Computed values

We ran r2SCAN on Gd2AuAl6Si4 in R-3m and found that its unit cell volume (hexagonal axes) is 772.2 Å³ and its number of formula units Z is 3. When RbFe2Br8 in #12 is calculated with r2SCAN+U+rVV10, the unit cell volume (Z = 2) is 750.2 Å³ and the volume per atom is 34.10 Å³. We ran LDA on Ag3Pd3Sn2 in #6 and found that its unit cell volume is 130.6 Å³, its number of atoms in the cell is 8 and its volume per atom is 16.33 Å³. When InGaPSb in #17 is calculated with HSE06, the unit cell volume is 217.4 Å³, the number of formula units Z is 2 and the volume per atom is 27.17 Å³. When HfZrGe2O8 in #6 is calculated with SevenNet-l3i5 (machine-learned potential), the unit cell volume is 142.1 Å³ and the number of formula units Z is 1. We ran HSE06 on K2MnGe3O8 in #160 and found that its unit cell volume (hexagonal axes) is 583.8 Å³ and its number of atoms in the cell is 42. When Ni2CuGa in #123 is calculated with HSE12s, the unit cell volume is 45.73 Å³ and the number of formula units Z is 1. When CoPt3Ni3 in Imm2 is calculated with EAM (force field), the unit cell volume is 174.6 Å³, the number of formula units Z is 2 and the volume per atom is 12.47 Å³. When TaW2C3 in P63/mmc is calculated with r2SCAN, the unit cell volume is 128.3 Å³ and the number of formula units Z is 2. We ran PBEsol on NiCr2S4 in #227 (remark: doubtful) and found that its unit cell volume is 869.5 Å³ and its number of formula units Z is 8. When delafossite PtCoO2 is calculated with PET-MAD-S 1.6 (machine-learned potential), the unit cell volume (hexagonal axes, Z = 3) is 122.3 Å³. When CSi7 in #38 is calculated with MACE-MPA-0 (machine-learned potential), the unit cell volume (Z = 2) is 283.3 Å³.